compound & space group & case & experimental value & functional & remark & result \\
\hline
Sc6Ge2Se3S & C2/m & - & - & r²SCAN & - & stiffness matrix element C46 -8.2 GPa \\
Rb3KAg2P2 & Pm, no. 6 & - & - & r²SCAN+rVV10 & - & energy above the ground-state hull 4 meV per atom; atomisation energy per atom 2.52 eV per atom; D_calc 4.01 g/cm3 \\
Ag4Mn3O8 & R32, no. 155 & - & - & r²SCAN+U & - & effective density of states for holes at room temperature 1.1e+20 per cm³; spacing between the uppermost valence band and the next one of like spin 0.00 eV; splitting between the highest spin-up and highest spin-down valence states 0.29 eV \\
Rb3BAs2 & C2/c, no. 15 & electron carriers & - & HSE06 + SOC & - & S (300 K, doping 1e+18 cm⁻³) -400 uV/K; S (300 K, doping 1e+19 cm⁻³) -211 uV/K; S (300 K, doping 1e+20 cm⁻³) -95 uV/K; S (300 K, doping 1e+21 cm⁻³) -38 uV/K \\
CaCrP2O7 & P-1 & - & - & r²SCAN+U & - & ΔE_f -2.71 eV per atom \\
Hf2TlC MAX phase & - & holes & - & r²SCAN + SOC & The undoped crystal's own electrons and holes change the coefficient by 10 μV/K or more up to 10²¹ per cm³ at 300 K, up to 10²¹ at 600 K and up to 10²¹ at 900 K, and the second set's often at heavier doping and lower temperature too. Those values hang on the overlap, and on giving electrons and holes the same relaxation time. r2SCAN can close a real gap. HSE06 gives these bands no gap & S (900 K, doping 1e+18 cm⁻³) 16 uV/K; S (900 K, doping 1e+19 cm⁻³) 16 uV/K; S (900 K, doping 1e+20 cm⁻³) 16 uV/K; S (900 K, doping 1e+21 cm⁻³) 17 uV/K \\
MnNi14As & P4/mmm, no. 123 & - & - & PBEsol & - & density of states within about 0.4 eV of the Fermi energy 1.399 states/eV per atom; spin polarization P close to the Fermi level -35.17 %; max. atomic spin moment m_s 3.048 μB \\
CrF3 & R-3c & - & formation enthalpy = -1174 kJ/mol (298 K) & PBE & - & ΔE_f -2.65 eV per atom \\
barium disulfide & I4/mcm, no. 140 & - & - & r²SCAN+rVV10 & - & bulk modulus 49 GPa \\
Ca3Ga2N4 & C2/c, no. 15 & Ga antisite on the Ca site, 4e site (0, 0.1, 0.25) & - & r²SCAN with HSE06 band edges & - & emission FWHM at room temperature for hole capture in charge state 0 0.54 eV \\
SrNiF6 & R-3, no. 148 & - & - & PBEsol & - & second-order elastic constant C33 57.22 GPa; second-order elastic constant C44 21.56 GPa; Poisson's ratio ν_H in the Hill approximation 0.319; v_L (polycrystal) 3.153 km s⁻¹; speed of sound (shear waves, polycrystal) 1.625 km s⁻¹; Debye temperature Θ_D from the average sound velocity 227.7 K \\
Ga4As3P & P-43m & P on Ga's site, in the growth that favours it most & - & r²SCAN with HSE06 band edges & - & formation energy in the +2 charge state with the Fermi level at the valence band maximum 0.60 eV; formation energy in the +1 charge state with the Fermi level at the valence band maximum 1.29 eV; formation energy in the 0 charge state with the Fermi level at the valence band maximum 2.25 eV; formation energy in the -1 charge state with the Fermi level at the valence band maximum 3.85 eV; formation energy in the -2 charge state with the Fermi level at the valence band maximum 5.75 eV; formation energy in the -3 charge state with the Fermi level at the valence band maximum 7.60 eV \\